Simulation summary

formula & space group & observed & functional & result \\
\hline
monoclinic In3PtBa2 & Cm & - & r²SCAN & reflectance at 450 nm 45 %; reflectance at 550 nm 49 %; reflectance at 633 nm 52 %; reflectance at 650 nm 52 % \\
triclinic LiBr7 & P-1 & - & r2SCAN+rVV10 & dE_g/dP -151 meV/GPa; computed band-gap deformation potential dE_g/d ln V 1.73 eV; computed direct-gap volume deformation potential aV 1.68 eV; bulk modulus (K) 11.5 GPa \\
orthorhombic Zn2Au5Mg & Fmm2 & - & r²SCAN & Fermi-level density of states 0.28 per eV per atom \\
tetragonal Mn3Tl4Cl10 & I4/mmm & - & r2SCAN+U+rVV10 shifted to the HSE06 gap & refractive index at 589 nm (E ⊥ c) 2.02; refractive index along the c axis at 589 nm 2.03 \\
tetragonal Al2InRe & I4/mmm & - & HSE & compression modulus 154 GPa \\
cubic FeNaFr2F6 & Fm-3m & - & r2SCAN+U & convex hull distance ΔE_hull 14 meV atom⁻¹; ρ 6.08 g/cm3; formation energy with SOC -2.903 eV/atom \\
trigonal CuLiGeF6 & P-31c & - & r²SCAN & convex hull distance ΔE_hull 87 meV atom⁻¹; cohesive energy 4.06 eV/atom; ρ 4.20 g/cm3 \\
NiAs-type BaO & P63/mmc & BaO (phase not stated): electron mass 0.86 m_e (500 to 700 K, polaron, Hall mobility) & GGA-PBEsol & effective mass of electrons 0.52 mₑ \\